DFT results

According to r2SCAN, BiCa2O6V (space group Cmc21, no. 36) (at 300 K) has a cubic forces at classical thermal displacements percent of harmonic of 15, a four phonon percent of heat carrying phonons scattering of 15 and a tunnelling percent of conductivity of 23.